Ca2La4Co3Ni (Cm) was studied in r²SCAN, where its theoretical density equals 5.419 g/cm3, its mean nearest-neighbor separation equals 2.826 Å, its cell length a equals 7.826 Å, its unit-cell edge length b equals 7.830 Å, its unit-cell edge length c equals 8.928 Å and its β angle of the conventional unit cell equals 102.6 deg.
amorphous ZrCoNiTa (atomic ratio Zr:Co:Ni:Ta = 67:15:9:9) was studied in r²SCAN (remark: a learned potential made the glass), where its density (d) equals 7.764 g/cm3, its mean number of nearest neighbours equals 12.42, its average bond distance equals 3.032 Å and its energy of formation ΔE_f equals -0.027 eV/atom.
Within r²SCAN, Ca2AgSn (Fm-3m) (remark: elastically unstable) is found to have a theoretical density of 4.81 g/cm3.
Within PBEsol, Co2NiIn3 (C2/m) is found to have a theoretical density of 9.492 g/cm3, a mean nearest-neighbor separation of 2.579 Å, a cell length a of 9.086 Å, a unit-cell edge length b of 4.088 Å, a unit-cell edge length c of 5.322 Å and a β angle of the conventional unit cell of 112.8 deg.
Ti2AgAu5 (Cmmm) was studied in r²SCAN, where its theoretical density equals 14.54 g/cm3, its mean nearest-neighbor separation equals 2.821 Å, its cell length a equals 6.086 Å, its unit-cell edge length b equals 7.336 Å, its unit-cell edge length c equals 6.079 Å and its average distance d_avg from Au to the 12 nearest atoms equals 2.899 Å.
Within PBEsol, Mg3Ir4Al (Im-3m) is found to have a theoretical density of 12.70 g/cm3, an energy relative to the most stable decomposition products of 83 meV per atom and a total density of states (TDOS) at E_F of 0.61 per eV per atom.
Ta2Re (I4/mmm) was studied in r²SCAN, where its theoretical density equals 18.11 g/cm3, its mean nearest-neighbor separation equals 2.755 Å, its cell length a equals 3.198 Å, its unit-cell edge length c equals 9.826 Å and its average Re-site bond length (8 nearest neighbors) equals 2.755 Å.
Within r2SCAN+rVV10, amorphous Hf–Al–Si–O (16.4 at.% Hf, 13.5 at.% Al, 5.7 at.% Si and 64.4 at.% O) (remark: a learned potential made the glass) is found to have a density (d) of 6.308 g/cm3, an elastic modulus (E) of 131.674 GPa, an average cation coordination number of 5.359, an average bond distance of 1.954 Å and an energy of formation ΔE_f of -3.401 eV/atom.
Within r2SCAN+rVV10, InTaO3 (R-3) is found to have a theoretical density of 6.76 g/cm3, an energy relative to the most stable decomposition products of 92 meV per atom and a cohesive energy of the solid of 6.31 eV/atom.
HgZnO2 (R-3m) was studied in r²SCAN, where its theoretical density equals 9.20 g/cm3, its energy relative to the most stable decomposition products equals 58 meV per atom and its cohesive energy of the solid equals 2.87 eV/atom.
Within r2SCAN+rVV10, amorphous SiAsSe (atomic ratio Si:As:Se = 32:24:44) (remark: a learned potential made the glass) is found to have a mass per unit volume of 3.51 g/cm3.
As measured, CuAlTe2 (I-42d) has a density of 5.5 g/cm³ (chalcopyrite). Within r²SCAN, CuAlTe2 (copper aluminum telluride) (I-42d) is found to have a theoretical density of 5.25 g/cm3, an energy relative to the most stable decomposition products of -37 meV per atom and a cohesive energy of the solid of 3.43 eV/atom.
Within r²SCAN, W3V (Cmmm) is found to have a theoretical density of 16.38 g/cm3, a mean nearest-neighbor separation of 2.663 Å, a cell length a of 3.128 Å, a unit-cell edge length b of 4.461 Å, a unit-cell edge length c of 8.753 Å and an average V-site bond length (14 nearest neighbors) of 2.862 Å.
amorphous InGeSe (atomic ratio In:Ge:Se = 10:38:52) was studied in r2SCAN+rVV10 (remark: a learned potential made the glass), where its density (d) equals 5.040 g/cm3, its elastic modulus (E) equals 33.084 GPa, its mean number of nearest neighbours equals 3.067, its average bond distance equals 2.547 Å and its energy of formation ΔE_f equals -0.228 eV/atom.
amorphous GeAsSe (atomic ratio Ge:As:Se = 32:14:54) was studied in r2SCAN+rVV10 (remark: a learned potential made the glass), where its density (d) equals 4.450 g/cm3, its elastic modulus (E) equals 21.106 GPa, its mean number of nearest neighbours equals 2.763, its average bond distance equals 2.421 Å and its energy of formation ΔE_f equals -0.132 eV/atom.
NiPtO3 (P2_1/c) was studied in r2SCAN+U, where its theoretical density equals 9.67 g/cm3 and its energy relative to the most stable decomposition products equals 22 meV per atom.
Measurements on SbBr3 (phase not stated) find a density of 4.35 g/cm³ (298 K) and a cohesive energy of 2.25 eV per atom (heats of formation). β-antimony tribromide was studied in r2SCAN+rVV10, where its theoretical density equals 4.51 g/cm3, its energy relative to the most stable decomposition products equals 7 meV per atom and its cohesive energy of the solid equals 2.47 eV/atom.
La2Pd4SnP3 (P-4m2) was studied in r²SCAN, where its theoretical density equals 7.95 g/cm3.
CsSc3O5 (Amm2) was studied in r²SCAN, where its theoretical density equals 4.13 g/cm3 and its cohesive energy of the solid equals 6.37 eV/atom.
Ti4NbCN4 (P6_3/mmc) was studied in r²SCAN, where its theoretical density equals 5.94 g/cm3, its energy relative to the most stable decomposition products equals 47 meV per atom, its cohesive energy of the solid equals 6.83 eV/atom and its total density of states (TDOS) at E_F equals 0.45 per eV per atom.
Within r2SCAN+rVV10, Ge2TeSe2 (Cc) is found to have a theoretical density of 4.07 g/cm3, an energy relative to the most stable decomposition products of 143 meV per atom and a cohesive energy of the solid of 3.27 eV/atom.
amorphous Hf–Nb–O (22.2 at.% Hf, 9.5 at.% Nb and 68.3 at.% O) was studied in r2SCAN+rVV10 (remark: a learned potential made the glass), where its mass per unit volume equals 7.81 g/cm3.
LaPd2Bi (Pmmn) was studied in r²SCAN, where its theoretical density equals 10.1 g/cm3.
Within r2SCAN+rVV10, KAg2Te2 (I4/mmm) is found to have a theoretical density of 5.90 g/cm3, an energy relative to the most stable decomposition products of 31 meV per atom, a cohesive energy of the solid of 2.92 eV/atom and a total density of states (TDOS) at E_F of 0.40 per eV per atom.
Within r2SCAN+rVV10, ordered AgCd0.5Zn1.5GaS4 (P-4) is found to have a theoretical density of 4.56 g/cm3, an energy relative to the most stable decomposition products of 9 meV per atom and a cohesive energy of the solid of 3.48 eV/atom.
Nb2W3Al (R-3m) was studied in r²SCAN, where its theoretical density equals 12.51 g/cm3, its mean nearest-neighbor separation equals 2.750 Å, its cell length a equals 5.179 Å, its unit-cell edge length c equals 13.10 Å and its average W-site bond length (6 nearest neighbors) equals 2.608 Å.
Within r2SCAN+rVV10, amorphous Ta–Zr–O (26.1 at.% Ta, 2.9 at.% Zr and 71 at.% O) (remark: a learned potential made the glass) is found to have a density (d) of 7.440 g/cm3, an elastic modulus (E) of 100.594 GPa, an average cation coordination number of 5.776, an average bond distance of 1.981 Å and an energy of formation ΔE_f of -3.086 eV/atom.
Sr2Pd3Bi5 (Cmc2_1) was studied in r2SCAN+rVV10, where its theoretical density equals 9.88 g/cm3, its energy relative to the most stable decomposition products equals 39 meV per atom, its cohesive energy of the solid equals 3.56 eV/atom and its total density of states (TDOS) at E_F equals 0.35 per eV per atom.
Within r²SCAN, YNiGa2 (Cmcm) is found to have a theoretical density of 6.96 g/cm3, an energy relative to the most stable decomposition products of 14 meV per atom, a cohesive energy of the solid of 4.31 eV/atom and a total density of states (TDOS) at E_F of 0.36 per eV per atom.
Within r²SCAN, CaNF (C2/m) is found to have a theoretical density of 2.95 g/cm3, an energy relative to the most stable decomposition products of 28 meV per atom and a cohesive energy of the solid of 5.00 eV/atom.
Within r²SCAN, Y6In3O2 (I4/mmm) is found to have a theoretical density of 5.58 g/cm3, an energy relative to the most stable decomposition products of 88 meV per atom, a cohesive energy of the solid of 4.91 eV/atom and a total density of states (TDOS) at E_F of 0.41 per eV per atom.
Within r2SCAN+rVV10, amorphous GeTeSe (atomic ratio Ge:Te:Se = 10:77:13) (remark: a learned potential made the glass) is found to have a density (d) of 5.387 g/cm3, an elastic modulus (E) of 18.3 GPa, a mean number of nearest neighbours of 2.34, an average bond distance of 2.706 Å and an energy of formation ΔE_f of 0.0639 eV/atom.